Computed values

| formula | symmetry | theory | result |
|---|---|---|---|
| Cd2SnZn2Te5 | No. 44 | DFT-LDA | unit cell volume 652.9 Å³; number of atoms in the cell 20 |
| Se | C2/c | rev-vdW-DF2 | unit cell volume (8 atoms) 230.3 Å³; volume per atom 28.78 Å³ |
| Ti4CdCu | No. 59 | r2SCAN meta-GGA | unit cell volume (12 atoms) 200.1 Å³ |
| double perovskite barium yttrium tantalate | No. 225 | DFT (PBE) | unit cell volume 616.6 Å³; number of atoms in the cell 40 |
| Ti5ON4 | No. 71 | r2SCAN meta-GGA | unit cell volume 190.6 Å³; number of atoms in the cell 20 |
| Pt10InSn | No. 12 | r2SCAN meta-GGA | unit cell volume (Z = 2) 382.6 Å³ |
| InGaSb2 | No. 46 | DFT (PBEsol) | unit cell volume 1011 Å³; number of formula units Z 8 |
| Hf2N2O | I4/mmm | r2SCAN meta-GGA | unit cell volume (Z = 2) 171.5 Å³ |
| Cd2ZnS2Se | No. 44 | DFT (PBE) | unit cell volume 302.2 Å³; number of atoms in the cell 12 |
| LaScO2Se | No. 63 | r2SCAN meta-GGA | unit cell volume 362.1 Å³; number of atoms in the cell 20; volume per atom 18.11 Å³ |
| Cs3Ag3Sb2 | R-3m | r2SCAN+rVV10 | unit cell volume (hexagonal axes, Z = 3) 869.0 Å³ |
| Sn3GeHf2N8 | No. 6 | PET-OMat-S (machine-learned potential) | unit cell volume 227.5 Å³; number of formula units Z 1 |
| Co7AsP3 | No. 139 | r2SCAN meta-GGA | unit cell volume (Z = 4) 537.7 Å³ |
| ZrTiMo2C4 | C2/m | DFT-LDA | unit cell volume 167.3 Å³; number of formula units Z 2; volume per atom 10.46 Å³ |
| Ba2NiPtO6 | Fm-3m | r2SCAN+U | unit cell volume (Z = 4) 524.8 Å³ |
| gadolinium oxybromide | No. 187 | r2SCAN meta-GGA | unit cell volume 60.66 Å³; number of formula units Z 1 |